Simulation summary

r2SCAN+DMFT at 600 K with a fixed double counting gives tetragonal LaCoGa6 (#123) (double counting: fixed, bands: r2scan, kelvin: 600) a relative DMFT spectral weight of the magnetic ions at the poorer gap edge (taken as 0 for no gap or a gap set by a wide band) of 0.00 %.
PBEsol+DMFT at 600 K with a fixed double counting gives RhCd4 (Im-3m) (double counting: fixed, kelvin: 600) a relative DMFT spectral weight of the magnetic ions at the poorer gap edge (taken as 0 for no gap or a gap set by a wide band) of 0.00 %.
PBEsol+DMFT at 600 K gives K2MnO4 (Pnma) (double counting: following, bands: pbesol, kelvin: 600) a relative DMFT spectral weight of the magnetic ions at the poorer gap edge (taken as 0 for no gap or a gap set by a wide band) of 0.00 %.
PBEsol+DMFT at 600 K predicts that cubic RbAgF3 (#221) (double counting: following, kelvin: 600) has a relative DMFT spectral weight of the magnetic ions at the poorer gap edge (taken as 0 for no gap or a gap set by a wide band) of 75 %.
r2SCAN+DMFT at 600 K with a fixed double counting gives tetragonal Co4Ni3Pd (#123) (double counting: fixed, bands: r2scan, kelvin: 600) a relative DMFT spectral weight of the magnetic ions at the poorer gap edge (taken as 0 for no gap or a gap set by a wide band) of 0.00 %.
PBEsol+DMFT at 600 K with a fixed double counting predicts that V4Mn2C5 (C2/m) (double counting: fixed, bands: pbesol, kelvin: 600) has a relative DMFT spectral weight of the magnetic ions at the poorer gap edge (taken as 0 for no gap or a gap set by a wide band) of 0.00 %.
r2SCAN+DMFT at 600 K with a fixed double counting predicts that tetragonal Zr2Co2In (#127) has a relative DMFT spectral weight of the magnetic ions at the poorer gap edge (taken as 0 for no gap or a gap set by a wide band) of 0.00 %.
PBEsol+DMFT at 600 K with a fixed double counting gives trigonal Co3Cu3H2 (#164) (double counting: fixed, bands: pbesol, kelvin: 600) a relative DMFT spectral weight of the magnetic ions at the poorer gap edge (taken as 0 for no gap or a gap set by a wide band) of 0.00 %.